{"compound": "Zr4SrSe8", "space_group": "#166", "method": "r²SCAN+rVV10", "lightness (L*)": 66, "color coordinate a*": -12, "CIELAB b*": 15, "C*ab": 19}
{"compound": "Al3Ga4Y2", "space_group": "#64", "method": "r²SCAN", "lightness (L*)": 84, "color coordinate a*": 1, "CIELAB b*": 1, "C*ab": 1}
{"compound": "La2Ni3Ir", "space_group": "R-3m", "method": "r²SCAN", "lightness (L*)": 76, "color coordinate a*": 4, "CIELAB b*": -3, "C*ab": 5}
{"compound": "AlMgY", "space_group": "#74", "method": "r²SCAN", "lightness (L*)": 80, "color coordinate a*": -1, "CIELAB b*": 4, "C*ab": 4}
{"compound": "ZnNiMn2", "space_group": "#99", "method": "r²SCAN", "lightness (L*)": 78, "color coordinate a*": -2, "CIELAB b*": -2, "C*ab": 3}
{"compound": "V4GeC2", "space_group": "#63", "method": "r²SCAN", "lightness (L*)": 77, "color coordinate a*": 1, "CIELAB b*": 5, "C*ab": 6}
{"compound": "PbRu4Sc5", "space_group": "#123", "method": "r²SCAN", "lightness (L*)": 75, "color coordinate a*": -1, "CIELAB b*": 6, "C*ab": 6}
{"compound": "In3Zr", "space_group": "#139", "method": "r²SCAN", "lightness (L*)": 82, "color coordinate a*": -1, "CIELAB b*": 0.00, "C*ab": 1}
{"compound": "Pt5Pd2Zr", "space_group": "#139", "method": "r²SCAN", "lightness (L*)": 85, "color coordinate a*": 1, "CIELAB b*": 9, "C*ab": 9}
{"compound": "Zn3AuCu", "space_group": "#63", "method": "r²SCAN", "lightness (L*)": 89, "color coordinate a*": 0.00, "CIELAB b*": 5, "C*ab": 5}
{"compound": "Ga2ZnCu4Sc", "space_group": "#166", "method": "r²SCAN", "lightness (L*)": 76, "color coordinate a*": 4, "CIELAB b*": 0.00, "C*ab": 4}
{"compound": "Pd2IrSc3", "space_group": "#65", "method": "r²SCAN", "lightness (L*)": 73, "color coordinate a*": 2, "CIELAB b*": 21, "C*ab": 21}
{"compound": "La6SbP2Te3", "space_group": "C2/m", "method": "r²SCAN+rVV10", "lightness (L*)": 59, "color coordinate a*": -2, "CIELAB b*": -5, "C*ab": 5}
{"compound": "Bi2AuCa", "space_group": "#139", "method": "r²SCAN+rVV10", "lightness (L*)": 82, "color coordinate a*": 0.00, "CIELAB b*": 0.00, "C*ab": 0.00}
{"compound": "D022 Pd3Ta", "space_group": "#139", "method": "r²SCAN", "lightness (L*)": 78, "color coordinate a*": 2, "CIELAB b*": -2, "C*ab": 3}
{"compound": "Y8C3O2", "space_group": "C2/m", "method": "r²SCAN", "lightness (L*)": 66, "color coordinate a*": 2, "CIELAB b*": 5, "C*ab": 5}